HSE06+D3 run on β-gallium selenide in P63/mmc finished: conventional cell volume = 188.1 Å³, number of formula units Z = 4, volume per atom = 23.51 Å³